ScMnC2 (P4/nmm) | DFT (r2SCAN) | cell volume (8 atoms): 85.44 Å³
Ti2Fe3Pt4 (C2/m) | DFT-PBEsol | cell volume: 248.3 Å³ | number of atoms in the cell: 18 | volume per atom: 13.80 Å³
CsCuAs (C2/m) | SevenNet-0 (machine-learned potential) | cell volume (Z = 4): 387.3 Å³ | volume per atom: 32.27 Å³
KLiCdS2 (P3m1) | TM | cell volume (Z = 1): 114.1 Å³
PbLa2TiO6 (R-3) | SevenNet-l3i5 (machine-learned potential) | cell volume (hexagonal axes, Z = 3): 463.7 Å³ | volume per atom: 15.46 Å³
PtCu2Sn8 (C2/m) | DFT (r2SCAN) | cell volume (22 atoms): 533.9 Å³ | volume per atom: 24.27 Å³
Gd2Fe12Co3Al2 (R-3m) | PBE+U | cell volume (hexagonal axes, 57 atoms): 775.2 Å³
CuSF (C2/m) | r2SCAN+D3(BJ) (remark: doubtful) | cell volume (Z = 4): 172.1 Å³ | volume per atom: 14.34 Å³
RbSrH2F (P4/mmm) | WC | cell volume (5 atoms): 105.3 Å³
BaMoF6 (R-3) | DFT (r2SCAN) | cell volume (hexagonal axes, 24 atoms): 564.2 Å³ | volume per atom: 23.51 Å³
NiPd2F9 (P321) | DFT (r2SCAN) | cell volume: 154.2 Å³ | number of atoms in the cell: 12
RbLi2Sb (R-3m) | DFT (r2SCAN) | cell volume (hexagonal axes, 12 atoms): 361.3 Å³
CuPt-ordered InGaSb2 (R3m) | MACE-MPA-0+D3(BJ) (machine-learned potential) | cell volume (hexagonal axes): 380.7 Å³ | number of formula units Z: 3
Sc3AlN4 (R-3m) | DFT-PBEsol | cell volume (hexagonal axes): 250.5 Å³ | number of formula units Z: 3 | volume per atom: 10.44 Å³
PtPbH6 (R-3m) | DFT (r2SCAN) | cell volume (hexagonal axes): 244.8 Å³ | number of atoms in the cell: 24
KAlF4 (potassium tetrafluoroaluminate) (P4/mbm) | DFT (r2SCAN) | cell volume (12 atoms): 155.8 Å³
Ba2SrV2O8 (R-3m) | DFT (r2SCAN) | cell volume (hexagonal axes): 601.0 Å³ | number of atoms in the cell: 39
Ga2Al2SbAs3 (Fmm2) | PET-MAD-S 1.6 (machine-learned potential) | cell volume: 778.9 Å³ | number of formula units Z: 4
Pb (lead) (I41/amd) | DFT (r2SCAN) | cell volume: 128.7 Å³ | number of atoms in the cell: 4
Ga4GeSb2Te (I-42m) | hybrid DFT (HSE06) | cell volume (Z = 2): 445.1 Å³
Nb2CIn MAX phase | DFT-PBE | cell volume (8 atoms): 127.3 Å³
rhombohedral antimony | DFT (r2SCAN) | cell volume (hexagonal axes, 6 atoms): 189.6 Å³
BeInN (P4/nmm) | r2SCAN+rVV10 | cell volume: 79.26 Å³ | number of atoms in the cell: 6
half-Heusler TiNiGe (F-43m) | r2SCAN+rVV10 | cell volume (12 atoms): 175.9 Å³